Computed values

Task: estimate the HSE06 result for barium indium niobate in Fm-3m.
Answer: total magnetic moment 0.00 μB per formula unit

Q: What does r2SCAN give for SrLaCuS3 in Pnma?
A: The magnetic moment per formula unit is 0.00 μB.

Task: estimate the r2SCAN result for Mg2InSbN4 in Pmn2_1.
Answer: M_tot per f.u. 0.00 Bohr magnetons

Q: What does r2SCAN+rVV10 give for RhAg5 in P4/mmm (remark: another spin order may be lower)?
A: The total magnetic moment is 0.80 μB per formula unit.